Computed values

Interstitial Mg (Mg_{i}) in orthorhombic BeSiN2 (Pna21) was studied in DFT-r2SCAN (remark: with one Be atom pushed out of its site), where its binding energy of an extra magnesium atom to the host lattice equals -6.33 eV, its insertion voltage V_ins (one Mg atom added) equals -3.16 V and its relaxation volume Ω_rel of an interstitial magnesium atom equals 15.4 Å³.